- ordered Ba0.5Sr0.5TiO3 [P4/mmm, tetragonal]: r2SCAN (remark: has imaginary modes) maximum imaginary frequency in the phonon spectrum (given as negative) -165 1/cm, max. phonon frequency 800 1/cm, frequency of the uppermost LO branch as q → 0 778 1/cm
- FeSnOS [P4/nmm, tetragonal]: r2SCAN (remark: has imaginary modes) maximum imaginary frequency in the phonon spectrum (given as negative) -36 1/cm, max. phonon frequency 523 1/cm
- Ca3SiO [Pm-3m]: r2SCAN (remark: has imaginary modes) maximum imaginary frequency in the phonon spectrum (given as negative) -38 1/cm
- Ba2MnUO6 [Fm-3m, cubic]: r²SCAN+U (remark: has imaginary modes) maximum imaginary frequency in the phonon spectrum (given as negative) -84 1/cm, max. phonon frequency 705 1/cm
- CsEr2Cu3Se5 [Cmcm, orthorhombic]: r2SCAN (remark: has imaginary modes) maximum imaginary frequency in the phonon spectrum (given as negative) -44 1/cm, max. phonon frequency 235 1/cm, frequency of the uppermost LO branch as q → 0 235 1/cm
- AgWO4 [P2/c, monoclinic]: r2SCAN (remark: has imaginary modes) maximum imaginary frequency in the phonon spectrum (given as negative) -77 1/cm
- Na2(H2SeO3)(SeO4)·H2O [Cmc2_1, orthorhombic]: r2SCAN (remark: has imaginary modes) maximum imaginary frequency in the phonon spectrum (given as negative) -90 1/cm, max. phonon frequency 3778 1/cm, frequency of the uppermost LO branch as q → 0 3778 1/cm
- cubic gadolinium orthoaluminate: r2SCAN (remark: has imaginary modes) maximum imaginary frequency in the phonon spectrum (given as negative) -249 1/cm, max. phonon frequency 861 1/cm, frequency of the uppermost LO branch as q → 0 815 1/cm
- NaInCr2O8·2H2O [C2/m, monoclinic]: r2SCAN (remark: has imaginary modes) maximum imaginary frequency in the phonon spectrum (given as negative) -150 1/cm, max. phonon frequency 3493 1/cm, frequency of the uppermost LO branch as q → 0 3493 1/cm
- Cs2Cu3ZrF12 [R-3m, rhombohedral]: r2SCAN (remark: has imaginary modes) maximum imaginary frequency in the phonon spectrum (given as negative) -26 1/cm, max. phonon frequency 605 1/cm, frequency of the uppermost LO branch as q → 0 602 1/cm